Computed values

Calculations on ZnGaAl in P3m1 with DFT (PBEsol) yield a unit cell volume of 47.70 Å³ and a number of formula units Z of 1. Calculations on NiIrGeSi in Pmn21, no. 31 with DFT (PBEsol) yield a unit cell volume (8 atoms) of 109.9 Å³. Calculations on IrZrP in P-62m, no. 189 with DFT (PBEsol) yield a unit cell volume (9 atoms) of 136.5 Å³ and a volume per atom of 15.17 Å³. Calculations on HgCdSe2 in P-4m2, no. 115 with DFT (LDA) yield a unit cell volume of 110.4 Å³ and a number of formula units Z of 1. With DFT (PBEsol), we obtain for CuBaAsF in P4/nmm, no. 129 a unit cell volume of 157.6 Å³, a number of atoms in the cell of 8 and a volume per atom of 19.70 Å³. Calculations on SnPI in Cm, no. 8 with PET-MAD-S 1.6 (machine-learned potential) yield a unit cell volume (Z = 8) of 766.7 Å³. With MS1, we obtain for CdGaCsCl6 in P312, no. 149 a unit cell volume (9 atoms) of 295.8 Å³. Calculations on AlInS3 in Cmc21, no. 36 with BEEF-vdW yield a unit cell volume of 479.2 Å³, a number of atoms in the cell of 20 and a volume per atom of 23.96 Å³. With DFT (PBEsol), we obtain for Cu5As2 in R-3m, no. 166 a unit cell volume (hexagonal axes) of 293.8 Å³, a number of atoms in the cell of 21 and a volume per atom of 13.99 Å³. With DFT (r2SCAN), we obtain for Al2PAs in P3m1, no. 156 a unit cell volume of 86.58 Å³ and a number of atoms in the cell of 4. Calculations on N-phase NbNaO3 with DFT (LDA) yield a unit cell volume (hexagonal axes, Z = 6) of 344.2 Å³. Calculations on Ga5AlFe10 in Immm, no. 71 with DFT (r2SCAN) (remark: doubtful: it relaxed to a cell whose proportions differ from the given one's by over 8%) yield a unit cell volume (32 atoms) of 404.1 Å³.